When monoclinic Na3O8RuTl3 (C2/m) is calculated with r²SCAN, the nearest neighbours (Ru–O) is 1.97 Å, the nearest neighbours (Tl–O) is 2.18 Å and the nearest neighbours (Na–O) is 2.40 Å.
When monoclinic F3O5V3 (Cc) is calculated with r2SCAN+U, the nearest neighbours (V–O) is 1.62 Å and the nearest neighbours (V–F) is 1.91 Å.
We ran r²SCAN on monoclinic Fe5Ge2 (C2/m) and found that its nearest neighbours (Fe–Fe) is 2.48 Å and its nearest neighbours (Fe–Ge) is 2.52 Å.
When orthorhombic GaIr3Y3 (Cmcm) is calculated with r²SCAN, the nearest neighbours (Ir–Ga) is 2.55 Å, the nearest neighbours (Ir–Ir) is 2.66 Å and the nearest neighbours (Y–Ir) is 2.91 Å.
We ran r²SCAN on trigonal CsF6GeRb (P312) and found that its nearest neighbours (Ge–F) is 1.81 Å, its nearest neighbours (Rb–F) is 2.74 Å and its nearest neighbours (Cs–F) is 3.06 Å.
When cubic Fr2I6U (Fm-3m) is calculated with r2SCAN+U, the nearest neighbours (U–I) is 3.02 Å and the nearest neighbours (Fr–I) is 4.29 Å.
We ran r²SCAN on rhombohedral CoSe6Zr3 (R-3) and found that its nearest neighbours (Co–Se) is 2.60 Å and its nearest neighbours (Zr–Se) is 2.70 Å.
We ran r²SCAN on Nb2MoMn (Fm-3m) and found that its nearest neighbours (Nb–Mn) is 2.73 Å and its nearest neighbours (Nb–Mo) is 2.73 Å.